At the r2SCAN + spin-orbit coupling level, Hg2GeSiP4 (I-4) (remark: The undoped crystal's own electrons and holes change the coefficient by 10 μV/K or more up to 10¹⁸ per cm³ at 900 K, and the second set's often at heavier doping and lower temperature too. Those values hang on the gap, and on giving electrons and holes the same relaxation time. r2SCAN usually makes a gap too narrow. HSE06 gives these bands a gap of 1.43 eV) shows an undoped conductivity σ along lattice vector a divided by scattering time τ at 600 K of 0.00022 ×10¹⁸ per Ω m s, an undoped conductivity σ along lattice vector a divided by scattering time τ at 900 K of 0.013 ×10¹⁸ per Ω m s, a c-axis electrical conductivity per relaxation time σ/τ of the undoped material at 600 K of 0.00024 ×10¹⁸ per Ω m s and a c-axis electrical conductivity per relaxation time σ/τ of the undoped material at 900 K of 0.013 ×10¹⁸ per Ω m s.
At the r2SCAN + spin-orbit coupling level, TiMo<sub>2</sub>Se<sub>4</sub>S<sub>2</sub> (P3m1) (remark: The undoped crystal's own electrons and holes change the coefficient by 10 μV/K or more up to 10²⁰ per cm³ at 300 K, up to 10²⁰ at 600 K and up to 10²¹ at 900 K, and the second set's often at heavier doping and lower temperature too. Those values, of which some even have their sign reversed, hang on the overlap, and on giving electrons and holes the same relaxation time. r2SCAN can close a real gap. HSE06 gives these bands a gap of 0.05 eV) shows an undoped conductivity σ along lattice vector a divided by scattering time τ at 300 K of 13 ×10¹⁸ per Ω m s, an undoped conductivity σ along lattice vector a divided by scattering time τ at 600 K of 17 ×10¹⁸ per Ω m s and an undoped conductivity σ along lattice vector a divided by scattering time τ at 900 K of 23 ×10¹⁸ per Ω m s.
At the HSE06 + spin-orbit coupling level, LaCuSn (P63/mmc) shows an undoped conductivity σ along lattice vector a divided by scattering time τ at 300 K of 140 ×10¹⁸ per Ω m s, an undoped conductivity σ along lattice vector a divided by scattering time τ at 600 K of 140 ×10¹⁸ per Ω m s, an undoped conductivity σ along lattice vector a divided by scattering time τ at 900 K of 140 ×10¹⁸ per Ω m s, a c-axis electrical conductivity per relaxation time σ/τ of the undoped material at 300 K of 42 ×10¹⁸ per Ω m s, a c-axis electrical conductivity per relaxation time σ/τ of the undoped material at 600 K of 44 ×10¹⁸ per Ω m s and a c-axis electrical conductivity per relaxation time σ/τ of the undoped material at 900 K of 49 ×10¹⁸ per Ω m s.
At the HSE06 + spin-orbit coupling level, beta-cesium lead tribromide shows a σ/τ at zero doping and T = 900 K of 0.00054 ×10¹⁸ per Ω m s.
At the r2SCAN + spin-orbit coupling level, PdPt<sub>3</sub>Se<sub>8</sub> (R-3m) (remark: The undoped crystal's own electrons and holes change the coefficient by 10 μV/K or more up to 10²⁰ per cm³ at 300 K, up to 10²⁰ at 600 K and up to 10²¹ at 900 K, and the second set's often at heavier doping and lower temperature too. Those values, of which some even have their sign reversed, hang on the overlap, and on giving electrons and holes the same relaxation time. r2SCAN can close a real gap. HSE06 gives these bands a gap of 0.06 eV) shows a σ/τ at zero doping and T = 300 K of 7.8 ×10¹⁸ per Ω m s, a σ/τ at zero doping and T = 600 K of 12 ×10¹⁸ per Ω m s and a σ/τ at zero doping and T = 900 K of 18 ×10¹⁸ per Ω m s.
According to HSE06 + spin-orbit coupling, BiCuSCl2 (Cmcm) has a σ/τ at zero doping and T = 600 K of 5.4e-05 ×10¹⁸ per Ω m s and a σ/τ at zero doping and T = 900 K of 0.0055 ×10¹⁸ per Ω m s.
According to r2SCAN + spin-orbit coupling, PdGeS (Pca2<sub>1</sub>) (remark: The undoped crystal's own electrons and holes change the coefficient by 10 μV/K or more up to 10¹⁸ per cm³ at 300 K, up to 10¹⁹ at 600 K and up to 10²⁰ at 900 K, and the second set's often at heavier doping and lower temperature too. Those values, of which some even have their sign reversed, hang on the gap, and on giving electrons and holes the same relaxation time. r2SCAN usually makes a gap too narrow. HSE06 gives these bands a gap of 0.46 eV) has a c-axis electrical conductivity per relaxation time σ/τ of the undoped material at 300 K of 0.019 ×10¹⁸ per Ω m s, a c-axis electrical conductivity per relaxation time σ/τ of the undoped material at 600 K of 0.69 ×10¹⁸ per Ω m s and a c-axis electrical conductivity per relaxation time σ/τ of the undoped material at 900 K of 2.9 ×10¹⁸ per Ω m s.
According to HSE06 + spin-orbit coupling, scandium sesquitelluride (Fddd) has an undoped conductivity σ along lattice vector a divided by scattering time τ at 300 K of 0.014 ×10¹⁸ per Ω m s, an undoped conductivity σ along lattice vector a divided by scattering time τ at 600 K of 0.48 ×10¹⁸ per Ω m s, an undoped conductivity σ along lattice vector a divided by scattering time τ at 900 K of 1.9 ×10¹⁸ per Ω m s, a b-axis electrical conductivity per relaxation time σ/τ of the undoped material at 300 K of 0.014 ×10¹⁸ per Ω m s, a b-axis electrical conductivity per relaxation time σ/τ of the undoped material at 600 K of 0.47 ×10¹⁸ per Ω m s and a b-axis electrical conductivity per relaxation time σ/τ of the undoped material at 900 K of 1.9 ×10¹⁸ per Ω m s.